Zn₃P₂S₈ (P4̄n2), at 300 kelvin
functional: DFT (r2SCAN)
a-axis lattice thermal conductivity: 3.8 W m⁻¹ K⁻¹
lattice thermal conductivity along the b axis: 3.8 W m⁻¹ K⁻¹
lattice thermal conductivity along [001]: 5.6 W m⁻¹ K⁻¹

La₃Rh₂Ga₉ (Immm)
functional: DFT (r2SCAN)
ε2^inter(0.5 eV): 39
ε2^inter(0.75 eV): 27
ε2^inter(1 eV): 35
ε2^inter(1.25 eV): 36
ε2^inter(1.5 eV): 35
ε2^inter(2 eV): 25

HfZrCu2Sn4 (P4mm)
functional: optB88-vdW
remark: doubtful: it includes the strain energy of another functional's geometry
E_f: -0.24 eV atom⁻¹

V3Cr2Pd (P4/mmm)
functional: r2SCAN + spin-orbit coupling
orbital contribution to the Pd magnetic moment with spins oriented along the c axis: -0.003 μB

Fe3Pt3Cu2 (Immm)
functional: DFT (r2SCAN)
resistivity × MFP, worst axis: 16.0 ×10⁻¹⁶ Ω m²
transport spin polarization Pt: 42 %

SnPbSe₄O₁₂ (P1̄)
functional: MACE-MPA-0 (machine-learned potential)
K0: 24 GPa

Ba6SbSe4 (Cmcm), Se 3d core level, reference: 2H-NbSe2, in space group 194
functional: DFT (r2SCAN)
core-level binding energy referenced to the Fermi level: 54.35 eV
core-level ΔEb: 1.25 eV
core-level binding energy shift due to initial-state effects: 0.62 eV
final-state contribution to the core-level shift: 0.63 eV

Ni₂RhPt (I4/mmm)
functional: DFT (r2SCAN)
bare Drude plasma energy: 6.74 eV
unscreened plasma energy (minimum over polarisation directions): 6.32 eV
localized surface plasmon resonance quality factor −ε1/ε2 at 633 nm: 0.70
percentage of solar radiation absorbed by an opaque slab: 25 %
visible light transmittance of a 10 nm film: 17 %
energy width ΔE of the hyperbolic window: 0.00 eV

Mg₂Sn₂Se₃Te (Cm), biaxial ε∥ = -1%, (100) plane
functional: DFT (LDA)
calculated electronic band gap: 0.31 eV

W₂MoSe₄S₂ (P3m1)
functional: hybrid DFT (HSE06)
calculated lowest direct bandgap: 1.15 eV
calculated Eg (with SOC): 0.83 eV
calculated smallest direct gap including spin–orbit coupling (SOC): 0.83 eV

melt-quenched amorphous SiC₀.₁₂₇N₀.₁₃₉ (2.364 g/cm3)
functional: r2SCAN+rVV10
remark: a learned potential made the glass; this method failed its lab check; its conductivities tend to be low
kAF (T = 600 K): 0.802 W m⁻¹ K⁻¹

Mg14TiZn (P-6m2)
functional: DFT (r2SCAN)
shear modulus G: 23.7 GPa
Young's modulus of elasticity: 60.2 GPa
Poisson's ratio: 0.27
ρ: 2.19 g cm⁻³
bulk modulus −V(∂P/∂V): 43.6 GPa
universal anisotropy: 0.39

Bi2Te3 (C2/m), Pb on Bi's site, site 4i at 0.23 0 0.69, in the growth that favours it most
functional: r2SCAN+rVV10 with HSE06 band edges
formation energy with the Fermi level at midgap: 1.12 eV

PtVSe₅ (Cmcm)
functional: r2SCAN+rVV10
calculated electronic band gap: 0.00 eV

In2Te5(I) (Cc)
functional: r2SCAN+rVV10
K0: 19 GPa

MnV₂F₁₂ (R3̄)
functional: r2SCAN+U+rVV10
interlayer sliding barrier: 1.46 meV/Å^2
interlayer sliding barrier (at the harder gap if there are two): 1.46 meV/Å^2

SrYPdSe3 (Cmcm)
functional: DFT (r2SCAN)
ε2^inter(0.5 eV): 9.3
ε2^inter(0.75 eV): 12
ε2^inter(1 eV): 5.6
ε2^inter(1.25 eV): 1.4
ε2^inter(1.5 eV): 1.5
ε2^inter(2 eV): 1.6

C₉H₇NO₄Zn (C2/c)
functional: r2SCAN+rVV10
upper limit of the phonon spectrum: 3182 cm^-1
arithmetic mean of the phonon frequencies: 1022 cm^-1
equivalent Debye temperature for the first phonon frequency moment: 1961 K
widest gap in the phonon density of states: 1386 cm^-1
vibrational zero-point energy: 190.1 meV per atom
specific heat capacity at constant volume cV (T = 298 K): 0.884 J g⁻¹ K⁻¹

UTa3O10 (Fddd)
functional: r2SCAN+U
volume: 13.5 A^3/atom

HfFe₃As₄ (P3̄m1)
functional: r2SCAN+rVV10
max. atomic moment: 2.66 μB
saturation magnetisation μ_0M_s: 0.00 T
magnitude of the spin polarisation of the Fermi-level density of states: 0.00 %
energy gain of the FM state over the most stable alternative spin configuration: -122.5 meV per magnetic atom

B1 MgO(100)/cubic antiperovskite Sr₃BiN(110)
functional: r2SCAN+rVV10
work of interfacial separation: 0.44 J m⁻²
shortest distance across the interface: 2.58 Å
interfacial dipole shift: -0.16 eV

Cs₃K₃As₂ (R3̄m)
functional: hybrid DFT (HSE06)
E_f: -0.18 eV atom⁻¹

Ca₂CrN₃ (P1̄), point defect V_Cr[0], chromium chemical potential at its upper limit
functional: DFT (r2SCAN)
ΔEf: 5.51 eV

PNO (Cc)
functional: hybrid DFT (HSE06)
calculated electronic band gap: 6.72 eV

AuCl (I41/amd), interstitial H
functional: r2SCAN+rVV10 with HSE06 band edges
trap level Et − Ev (+1/0): 0.85 eV
trap depth Ec − Et (+1/0): 1.30 eV
trap level Et − Ev (0/-1): 0.94 eV
trap depth Ec − Et (0/-1): 1.21 eV

Cs₃Sr₂F₇ (I4/mmm)
functional: DFT (r2SCAN)
energy above the convex hull: 18 meV per atom
energy of cohesion: 4.51 eV atom⁻¹
ρ: 4.27 g cm⁻³

chalcopyrite CuBSe2 (I-42d), -3% biaxial strain in the (100) plane
functional: PET-OMat-S (machine-learned potential)
remark: without LO-TO splitting
highest phonon wavenumber at q = 0 (without LO–TO splitting): 590 cm^-1

hexagonal BaNiO₃(112̄0)/cubic SiC₂N₄(100)
functional: r2SCAN+rVV10
work of interfacial separation: 0.57 J m⁻²
shortest distance across the interface: 1.63 Å
interfacial dipole shift: 0.00 eV

zircon scandium vanadate, vanadium self-interstitial
functional: hybrid DFT (HSE06)
remark: further charges may be stable
E_ZPL (hole capture, initial charge +2): 2.46 eV
dFC (hole capture, initial charge state +2): 0.72 eV
average phonon energy for hole capture in charge state +2: 79 meV
lower bound on the Huang–Rhys factor S for hole capture in charge state +2: 9.1
classical barrier ΔEb for non-radiative hole capture in the +2 charge state: 1.06 eV
emission peak energy for radiative hole capture in charge state +2: 1.74 eV

Cs2UI4Br2 (P-1)
functional: r2SCAN+U shifted to the HSE06 gap
static index of refraction (electronic only): 1.88
ion-clamped dielectric constant: 3.52
refractive index at a wavelength of 589 nm: 1.94
optical birefringence (λ → ∞): 0.053
birefringence Δn at 589 nm: 0.075
absorption threshold for vertical transitions at α = 1 μm⁻¹: 2.87 eV

Pr₃InO (Pm3̄m), (1 1 0) face, terminated by half a plane of Pr over PrInO
functional: DFT (r2SCAN)
surface energy σ: 1.19 J m⁻²

Bi₂Sb₃P₃ (P1̄)
functional: r2SCAN+rVV10
ρ: 6.43 g cm⁻³
energy relative to the most stable decomposition products: 26 meV per atom
energy of cohesion: 3.00 eV atom⁻¹
electronic DOS g(EF): 0.05 per eV per atom